First-principles data

LaYRh$_6$Sn$_4$ in #191 by PET-OMat-S (machine-learned potential) → volume of the unit cell (Z = 1) 241.5 Å³, volume per atom 20.12 Å³
half-Heusler ScAuSn in F-43m by DFT (r2SCAN) → volume of the unit cell 270.9 Å³, number of atoms in the cell 12, volume per atom 22.57 Å³
Al$_3$SbAs$_2$ in #156 by PBE+D2 → volume of the unit cell 146.8 Å³, number of formula units Z 1
Cr2InCl6 in P-31m by DFT (r2SCAN) → volume of the unit cell (9 atoms) 240.7 Å³
chalcopyrite copper thiogallate in #122 by HSEsol → volume of the unit cell (16 atoms) 293.0 Å³, volume per atom 18.31 Å³
PuNbO$_6$ in #148 by r2SCAN+U → volume of the unit cell (hexagonal axes, 24 atoms) 343.0 Å³
In$_2$Ga$_4$AsP$_3$Sb$_2$ in #5 by r2SCAN+D4 → volume of the unit cell 596.3 Å³, number of atoms in the cell 24, volume per atom 24.84 Å³
TiNbGe2Si2 in C2 by r2SCAN+rVV10+SOC → volume of the unit cell 180.5 Å³, number of formula units Z 2